Computed values

Q: What does HSE06 + spin-orbit coupling give for barium bismuth oxide (Ba₂BiO₄) (#1)?
A: The undoped carriers of each sign (300 K) is 4.4e+14 per cm³, the undoped carriers of each sign (600 K) is 3.5e+17 per cm³ and the undoped carriers of each sign (900 K) is 4e+18 per cm³.

Q: What does r2SCAN shifted to the HSE06 gap give for Y₆Ge₃S₁₄ (#143)?
A: The refractive index at 589 nm (across c) is 2.99 and the refractive index at 589 nm (along c) is 3.05.

Task: estimate the r2SCAN result for Zr3Ge (P42/n).
Answer: shear modulus 57.0 GPa, Young's modulus 147 GPa, Poisson ratio 0.29, density 6.81 g/cm³, hydrostatic bulk modulus 116 GPa and universal anisotropy index 0.08

Task: estimate the r2SCAN+U result for the (100) surface of NiV2O6·4H2O (C2/c) (ending in O over VH, from the bulk band edges).
Answer: surface ionization energy 7.2 eV